With r2SCAN+rVV10 with HSE06 band edges, we obtain for a Cl(O) center in tungsten(VI) oxytetrafluoride (I4) (growth conditions most conducive to defect formation) (remark: further charges may be stable) a formation energy (charge +1, Fermi level at VBM) of -2.83 eV.
Calculations on Na2Ra4W2O11 (Amm2) with r2SCAN meta-GGA yield a distance to the convex hull of 0.0 meV/atom, an E_coh of 5.61 eV/atom, a crystal density of 7.95 g cm⁻³ and a DFT+SOC formation energy of -2.701 eV/atom.
With r2SCAN+rVV10, we obtain for BaNaP (P-62m) (at T = 300 K) a 50% quantile of the κL-weighted phonon frequency distribution for a 100 nm grain size of 50 cm-1 and a 90% quantile of the κL-weighted phonon frequency distribution for a 100 nm grain size of 147 cm-1.
Calculations on GaZr3 (P63/mmc) with r2SCAN meta-GGA yield an a-axis lattice constant of 6.148 angstrom, a c-axis length of 5.047 angstrom, a crystal density of 6.904 g cm⁻³ and a mean nearest-neighbour distance of 2.993 angstrom.